Q: What does PET-OMAD-S (machine-learned potential) give for tetragonal Ca2 O1 S1 in No. 123 (remark: doubtful: the cell and its end members may not have kept one structure)?
A: The alloy formation enthalpy from the Fm-3m parent compounds CaS and CaO is 276.4 meV atom⁻¹.